Computed values

According to r²SCAN, Cr3Fe3Ge2C [Amm2, no. 38] has a volume of 11.9 Å³/atom.
At the PBEsol level, LiSbO3 [R-3c] shows an energy of formation of -1.70 eV/atom.
According to r2SCAN with spin–orbit coupling, LaTe2 (lanthanum ditelluride) [P4/nmm, no. 129] (remark: The undoped crystal's own electrons and holes change the coefficient by 10 μV/K or more up to 10²⁰ per cm³ at 300 K, up to 10²¹ at 600 K and up to 10²¹ at 900 K, and the second set's often at heavier doping and lower temperature too. Those values hang on the overlap, and on giving electrons and holes the same relaxation time. r2SCAN can close a real gap) has a undoped Seebeck coefficient (a, 300 K) of 1 μV/K, a undoped Seebeck coefficient (a, 600 K) of 2 μV/K and a undoped Seebeck coefficient (a, 900 K) of 3 μV/K.
According to r2SCAN+rVV10, C12H10CuN4O4 [P2_1/c, no. 14] has an electrons per atom (filled shells, N 2p) of 2.5, a band centre from the valence band top (filled shells, N 2p) of -5.92 eV, an electrons per atom (filled shells, H 1s) of 0.7 and a band centre from the valence band top (filled shells, H 1s) of -5.80 eV.
According to r²SCAN, the (311) surface of ThRhCd2 [Fm-3m, no. 225] (remark: perhaps lowered by a distortion) has a surface energy of 0.39 J/m2.
At the r2SCAN+rVV10 with HSE06 band edges level, interstitial S (S_i) in MgHg3S4 [P-43m, no. 215] (remark: further charges may be stable) shows a zero phonon line (electron capture at charge +1) of 0.78 eV, a mean phonon energy (electron capture at charge +1) of 31 meV and a classical barrier to nonradiative capture (electron capture at charge +1) of 0.03 eV.
According to r²SCAN, BaCaAl4O8 [Pm] (-1.5% biaxial strain in the (100) plane) has a theoretical smallest direct gap of 4.987 eV.
At the r²SCAN level, Pd9AgBi2 [P4/mmm, no. 123] shows a lattice constant a of 4.056 Å, a lattice constant c of 12.12 Å, a density of 12.36 g/cm³, a mean distance to the nearest neighbour of 2.825 Å, a shortest distance from Bi to its first shell of neighbours of 2.817 Å and a longest distance from Bi to its first shell of neighbours of 2.959 Å.
At the r²SCAN level, Np-237 Moessbauer spectrometry of Rb3CdNp2O9 [P3m1, no. 156] shows a mean isomer shift against NpAl2 of -68 mm/s.
At the HSE06+D3 level, GeSbSe2F [C2/m] shows an energy of formation of -0.74 eV/atom.
At the r²SCAN level, NaBrF2 [R-3m, no. 166] (under 5 GPa) shows a volume of 15.8 Å³/atom.
At the r²SCAN level, Ba2Cu(BO3)2 [C2/m] (remark: without LO-TO splitting) shows a top optical phonon of 1304 cm-1.